r2SCAN+U gives Mg3VO4 (space group P2/c) a MFP above which phonons contribute half of κL at 300 K from the Boltzmann transport equation with r²SCAN+U of 43.8 nm and a four-phonon contribution to the total scattering rate of heat-carrying phonons at 300 K (BTE, r2SCAN+U) of 5.6 %.